orthorhombic MoW2Si6 (#69)
functional: PBE
cell volume V (36 atoms): 491.4 Å³

monoclinic Bi5SbSe4Te5 (#8)
functional: MACE-MPA-0 (machine-learned potential)
unit-cell volume: 1014 Å³
number of formula units Z: 2

rhombohedral KHBr2 (#166)
functional: PET-OMat-S+D3(BJ) (machine-learned potential)
conventional cell volume (hexagonal axes): 431.2 Å³
number of formula units Z: 3

monoclinic GeP (#12)
functional: r2SCAN+D3(BJ)
unit cell volume: 173.2 Å³
number of formula units Z: 4
volume per atom: 21.65 Å³

La2BiAlO6 (R-3)
functional: PBE
unit cell volume (hexagonal axes): 424.5 Å³
number of formula units Z: 3
volume per atom: 14.15 Å³

zinc-blende HfC (F-43m)
functional: PBE
cell volume: 129.0 Å³
number of formula units Z: 4
volume per atom: 16.13 Å³

tetragonal AgPd5Se (#123)
functional: GAM
unit cell volume (Z = 1): 122.1 Å³

rhombohedral BiYBa2O6 (#148)
functional: r2SCAN
cell volume (hexagonal axes): 475.8 Å³
number of atoms in the cell: 30
volume per atom: 15.86 Å³

cubic pyrochlore Ti2Bi2O7
functional: PBEsol
cell volume V: 1092 Å³
number of atoms in the cell: 88

triclinic C8H6CrS4 (#2)
functional: LDA
conventional cell volume: 499.1 Å³
number of formula units Z: 2

PtF2 (P42/mnm)
functional: PBEsol
unit cell volume: 82.92 Å³
number of formula units Z: 2
volume per atom: 13.82 Å³

3R-NbS2 (R3m)
functional: rVV10
unit cell volume (hexagonal axes): 180.2 Å³
number of formula units Z: 3